{"formula": "Rb2MoF4Br2", "sg": "I4/mmm", "xc": "DFT (r2SCAN)", "net magnetization [μ_B/atom]": 0.22}
{"formula": "Co2NiCu3Sn2", "sg": "Pm", "case": "uniaxial ε_[001] = +1%, ε_⊥ = 0", "xc": "DFT (r2SCAN)", "net magnetization [μ_B/atom]": 0.37}
{"formula": "Zr2VFe3", "sg": "R-3m", "case": "parallel spin configuration", "xc": "BLYP", "net magnetization [μ_B/atom]": 0.28}
{"formula": "Mg15NiS16", "sg": "Im-3m", "xc": "r²SCANh", "remark": "the magnetic order is undecided", "net magnetization [μ_B/atom]": 0.06}
{"formula": "Rh14CuAl", "sg": "P4/mmm", "xc": "DFT (r2SCAN)", "net magnetization [μ_B/atom]": 0.00}
{"formula": "Mn2RhSi", "sg": "F-43m", "xc": "DFT (r2SCAN)", "net magnetization [μ_B/atom]": 0.00}
{"formula": "TlCu5V3O13", "sg": "P-1", "xc": "DFT (r2SCAN)", "net magnetization [μ_B/atom]": 0.00}
{"formula": "Ga3Ge2", "sg": "P-3m1", "xc": "DFT (r2SCAN)", "net magnetization [μ_B/atom]": 0.00}
{"formula": "RbAlVF6", "sg": "Imma", "xc": "r²SCAN+U", "net magnetization [μ_B/atom]": 0.00}
{"formula": "TiVMn2S8", "sg": "P-1", "case": "P-1-ordered, unlike-pair fraction 67%", "xc": "hybrid DFT (HSE06)", "net magnetization [μ_B/atom]": 0.58}
{"formula": "NaMg15Zn15GaTe32", "sg": "P1", "xc": "HSEsol", "net magnetization [μ_B/atom]": 0.00}
{"formula": "CuC4N2H4Cl2", "sg": "C2/m", "xc": "r²SCAN+rVV10", "net magnetization [μ_B/atom]": 0.00}
{"formula": "stibnite Sb2S3", "sg": "Pnma", "xc": "rev-vdW-DF2", "net magnetization [μ_B/atom]": 0.00}
{"formula": "NiCu3Al8", "sg": "Pm-3m", "xc": "DFT (r2SCAN)", "net magnetization [μ_B/atom]": 0.00}
{"formula": "Pb3SnO6", "sg": "R3", "xc": "DFT (r2SCAN)", "net magnetization [μ_B/atom]": 0.00}
{"formula": "MnNi8Zn3N3", "sg": "Pmmm", "xc": "DFT (r2SCAN)", "net magnetization [μ_B/atom]": 0.00}
{"formula": "Tm4GaS2", "sg": "Cmcm", "xc": "DFT (r2SCAN)", "remark": "4f moments left out", "net magnetization [μ_B/atom]": 0.00}
{"formula": "Co13Ga9", "sg": "C2/m", "xc": "DFT (r2SCAN)", "net magnetization [μ_B/atom]": 0.70}
{"formula": "Ru3Si", "sg": "Fm-3m", "xc": "DFT (LDA)", "net magnetization [μ_B/atom]": 0.22}
{"formula": "LaMnGe", "sg": "P4/nmm", "case": "ε_[001] = -1%, uniaxial", "xc": "r²SCAN+SOC", "net magnetization [μ_B/atom]": 1.09}
{"formula": "Sc2FeIr5B2", "sg": "P4/mbm", "xc": "DFT (r2SCAN)", "net magnetization [μ_B/atom]": 0.46}
{"formula": "LaFe3O6", "sg": "Pna21", "xc": "r²SCAN+U+rVV10", "net magnetization [μ_B/atom]": 0.00}
{"formula": "chalcopyrite MgSiP2", "sg": "I-42d", "xc": "DFT (r2SCAN)", "net magnetization [μ_B/atom]": 0.00}
{"formula": "BaSO3", "sg": "R3m", "xc": "DFT (r2SCAN)", "net magnetization [μ_B/atom]": 0.00}
{"formula": "ZrOsSi", "sg": "Pnma", "xc": "DFT (r2SCAN)", "net magnetization [μ_B/atom]": 0.00}
{"formula": "MnHClF2", "sg": "P2_1/m", "xc": "r²SCAN+U+rVV10", "net magnetization [μ_B/atom]": 0.00}
{"formula": "CaSb4Te7", "sg": "P-3m1", "xc": "r²SCAN+rVV10", "net magnetization [μ_B/atom]": 0.00}
{"formula": "Gd2MoO3(SeO3)3", "sg": "P-1", "xc": "DFT (r2SCAN)", "net magnetization [μ_B/atom]": 0.00}
{"formula": "Ba3SrIn4", "sg": "P4/mmm", "xc": "DFT (r2SCAN)", "net magnetization [μ_B/atom]": 0.00}
{"formula": "Ag2S", "sg": "P2_12_12_1", "xc": "DFT (r2SCAN)", "net magnetization [μ_B/atom]": 0.00}
{"formula": "Ni2TeS2", "sg": "P1", "xc": "r²SCAN+rVV10", "remark": "the magnetic order is undecided", "net magnetization [μ_B/atom]": 0.07}
{"formula": "NaTcF6", "sg": "P312", "xc": "DFT (r2SCAN)", "net magnetization [μ_B/atom]": 0.00}